Computed values

## rhombohedral RhSe (R3m)
DFT (r2SCAN) results
density of states at the Fermi level: 0.47 per eV per atom

## monoclinic SnGa$_{2}$In$_{2}$ (C2/m)
DFT (r2SCAN) results
density of states at the Fermi level: 0.39 per eV per atom